Calculated properties

non-crystalline Sn12.7In11.6Al10.1Ga3O62.5
functional: r²SCAN+rVV10
remark: a learned potential made the glass
mass per unit volume: 5.851 g/cc
modulus of elasticity in tension: 130.641 GPa
mean coordination of the cations: 5.365
bond length (mean): 2.026 angstrom
energy of formation ΔEf: -2.151 eV per atom

Ca2ZrVO6 (P21/c)
functional: r²SCAN+U
Pugh's ratio B/G: 1.87
longitudinal speed of sound: 8.23 km/s
transverse sound velocity: 4.60 km/s
average acoustic velocity: 5.12 km/s
Debye temp.: 668 K
lower limit of lattice thermal conductivity: 1.9 W/(m K)

YPb2NbO6 (C2/m)
functional: DFT-r2SCAN
average Nb-site bond length (6 nearest neighbors): 2.002 angstrom

LaV2Al20 (Fd-3m)
functional: DFT-r2SCAN
bulk modulus B: 98 GPa

Ba3LaTc2O9 (P63/mmc)
functional: DFT-r2SCAN
Tc 4d electron count per atom (filled states): 4.6
centroid of the occupied Tc 4d PDOS (EF = 0): -4.22 eV
O 2p electron count per atom (filled states): 4.9
centroid of the occupied O 2p PDOS (EF = 0): -3.47 eV

Li2HfO3 (C2/c), vacant oxygen site, Wyck. 8f, x/a = 0.23, y/b = 0.42, z/c = 0.51
functional: r²SCAN with HSE06 band edges
trap level Et − Ev (+2/+1): 3.69 eV
trap depth Ec − Et (+2/+1): 2.32 eV
trap level Et − Ev (+1/0): 4.57 eV
trap depth Ec − Et (+1/0): 1.45 eV
trap level Et − Ev (0/-1): 5.88 eV

(10-10) paraelectric hexagonal YMnO3 surface, MnO2 termination above Y2O2
functional: r²SCAN+U
site-projected magnetic moment of the outermost Mn atoms: 3.19 μB

(0 0 1) FeB4 surface (Pnnm), 4.5 Å slab
functional: DFT-PBEsol
surface energy γ: 3.0 J/m²

Hf2RuRh (Fm-3m)
functional: DFT-HSE06
formation energy from the elements: -1.0 eV per atom

Au2HgSnSeTe3 (Cm)
functional: vdW-DF3-opt2
remark: doubtful: the cells may differ in a second way, such as a distortion that only some of them made, so their differences needn't come from the stated change
mean atomic volume: 31 Å³ per atom

K2MnCl6 (Fm-3m)
functional: r²SCAN+U
bulk modulus B: 17 GPa

YAu2In4 (P21/m)
functional: DFT-r2SCAN
product of resistivity and electron mean free path along the least favourable axis: 34.3 ×10⁻¹⁶ Ω m²

C30H32N2O2S2Si2 (P-1)
functional: r²SCAN+rVV10
shear elastic modulus: 3.7 GPa
modulus of elasticity in tension: 9.9 GPa
Poisson coefficient: 0.35
crystal density: 1.31 g/cc
bulk modulus: 10.6 GPa
universal anisotropy index (5G_V/GR + KV/KR − 6): 6.8

Sr2CrZrO6 (I4/m)
functional: r²SCAN+U
me*: 0.76 mₑ

Pb2Bi2Te2Se3 (P-3m1)
functional: r²SCAN+rVV10
shear elastic modulus: 21 GPa
modulus of elasticity in tension: 53 GPa

NbMo (Cmmm)
functional: DFT-r2SCAN
orbital-resolved DOS at EF for Nb 4d (eV⁻¹ per Nb atom): 0.50
orbital-resolved DOS at EF for Mo 4d (eV⁻¹ per Mo atom): 0.46

MgNi3Si2 (P63/mmc)
functional: DFT-r2SCAN
R at λ = 450 nm: 48 %
R at λ = 550 nm: 50 %
R at λ = 633 nm: 55 %
R at λ = 650 nm: 56 %

LaO2 (C2/m), (010) surface, 4.1 Å film
functional: DFT-r2SCAN
calculated Eg: 3.4 eV

K2CuNbS4 (Fddd)
functional: DD-r²SCANH with spin-orbit coupling
calculated Eg: 3.8 eV

BiP5 (Cm)
functional: rev-vdW-DF2
remark: doubtful: the gap is so narrow that the bands may be crossed or inverted
calculated Eg: 0.0 eV

Ag2SnSeS2 (Cmc21)
functional: r²SCAN+SOC
remark: The undoped crystal's own electrons and holes change the coefficient by 10 μV/K or more up to 10¹⁹ per cm³ at 600 K and up to 10²⁰ at 900 K, and the second set's often at heavier doping and lower temperature too. Those values, of which some even have their sign reversed, hang on the gap, and on giving electrons and holes the same relaxation time. r2SCAN usually makes a gap too narrow. HSE06 gives these bands a gap of 1.04 eV
a-axis electrical conductivity per relaxation time σ/τ of the undoped material at 300 K: 0.00029 ×10¹⁸ per Ω m s
a-axis electrical conductivity per relaxation time σ/τ of the undoped material at 600 K: 0.064 ×10¹⁸ per Ω m s
a-axis electrical conductivity per relaxation time σ/τ of the undoped material at 900 K: 0.44 ×10¹⁸ per Ω m s
b-axis electrical conductivity per relaxation time σ/τ of the undoped material at 300 K: 0.00034 ×10¹⁸ per Ω m s
b-axis electrical conductivity per relaxation time σ/τ of the undoped material at 600 K: 0.077 ×10¹⁸ per Ω m s
b-axis electrical conductivity per relaxation time σ/τ of the undoped material at 900 K: 0.53 ×10¹⁸ per Ω m s

Sr2GeO4 (Ama2)
functional: DFT-r2SCAN
mean phonon frequency ⟨ω⟩ for Sr atoms: 131 1/cm
mean phonon frequency ⟨ω⟩ for Ge atoms: 295 1/cm
mean phonon frequency ⟨ω⟩ for O atoms: 408 1/cm

Ca3Y3MgSe8 (R-3m)
functional: r²SCAN+rVV10
density of states at the Fermi level: 0.20 per eV per atom

(20-21) Ba3GaN3 surface (P63/m)
functional: DFT-r2SCAN
surface energy γ: 0.5 J/m²